First-principles data

CuIn3S5 [C222]
functional: derived from a calculation of effective masses (r2SCAN on HSE06+D3's structure, without spin-orbit coupling)
average intralayer effective mass of electrons at the r²SCAN level: 0.20 m_0

WS2 [P63/mmc]
functional: derived from a calculation of effective masses (r2SCAN on HSE06+D3's structure, without spin-orbit coupling)
average intralayer effective mass of electrons at the r²SCAN level: 0.51 m_0